With HSE06+D3, we obtain for Ga2TeSe2 in Pmmn a unit cell volume of 261.0 Å³ and a number of atoms in the cell of 10.